Calculated properties

| Crystal | Space group | System | Theory | Share of the lattice thermal conductivity that is tunnelling between modes at 300 K by the Boltzmann equation in a learned potential [%] | Share of the heat-carrying phonons' scattering that is by four-phonon collisions at 300 K by the Boltzmann equation in a learned potential [%] | Free path beyond which half of the heat is carried at 300 K by the Boltzmann equation in a learned potential [nm] | Lattice thermal conductivity along a at 300 K by the Boltzmann equation in a learned potential [W/(m K)] | Lattice thermal conductivity along b at 300 K by the Boltzmann equation in a learned potential [W/(m K)] | Lattice thermal conductivity along c at 300 K by the Boltzmann equation in a learned potential [W/(m K)] |
|---|---|---|---|---|---|---|---|---|---|
| FeTaO4 | I41md | temperature: 300 | Boltzmann equation in PET-OMat, on a structure that the potential relaxed and DFT didn't | 7.26 | 5.8 | 26.8 | 6.43 | 6.43 | 9.02 |